Computed values

SCAN run on tetragonal Ta3Si2 (space group P4/mbm) finished: density of states within about 0.4 eV of the Fermi level = 0.492 states/eV per atom
LDA run on monoclinic Zr2S2SeTe (space group P2_1/m) finished: density of states within about 0.4 eV of the Fermi level = 0.216 states/eV per atom
r²SCAN run on tetragonal Hf2Pt9Sb (space group P4/mmm), vanadium replacing Hf, 1/4 substitution finished: density of states within about 0.4 eV of the Fermi level = 0.441 states/eV per atom, spin polarisation near the Fermi level = 17.77 %, net spin moment of the cell = 2.126 μB, largest spin moment on one atom = 1.977 μB
r²SCAN run on monoclinic Ta2IrNi8 (space group C2/m), (001) biaxial strain, ε∥ = +1.5%, ε⊥ = 0 finished: density of states within about 0.4 eV of the Fermi level = 1.012 states/eV per atom, energy relative to the unstrained cell = 9.233 meV/atom, mean in-plane stress, positive in tension = 7.820 GPa
optB86b-vdW run on trigonal Mo2Ru3Co2 (space group P3m1) (remark: doubtful) finished: density of states within about 0.4 eV of the Fermi level = 1.082 states/eV per atom, spin polarisation near the Fermi level = -8.00 %, largest spin moment on one atom = 1.575 μB
LDA run on tetragonal YZnGa2 (space group P4/mmm), neutral Zn antisite on the Ga site, 32-atom supercell finished: density of states within about 0.4 eV of the Fermi level = 0.379 states/eV per atom
optPBE-vdW run on trigonal NbSn3S8 (space group P-3m1) finished: density of states within about 0.4 eV of the Fermi level = 0.308 states/eV per atom
MS-PBEl run on cubic RuAl12 (space group Im-3), neutral Ru antisite on the Al site, 26-atom supercell finished: density of states within about 0.4 eV of the Fermi level = 0.332 states/eV per atom
HSEsol run on monoclinic Sc2TaBC (space group C2) finished: density of states within about 0.4 eV of the Fermi level = 0.364 states/eV per atom, energy of mixing from Sc2TaC2 and Sc2TaB2 in the C2/c structure = -10.05 meV/atom
HSE12 run on TiMo3N4 (space group P63/mmc), C substituting for N (next to 6 Mo), 4.17% C finished: density of states within about 0.4 eV of the Fermi level = 0.348 states/eV per atom
rVV10 run on monoclinic Nb3WS8 (space group Cm), neutral B interstitial, 36-atom supercell finished: density of states within about 0.4 eV of the Fermi level = 0.390 states/eV per atom
PBEsol run on Sr2Ni4Ga3Sn (space group C222), Pb substituting for Ga (4-fold site), 1 in 9 finished: density of states within about 0.4 eV of the Fermi level = 0.583 states/eV per atom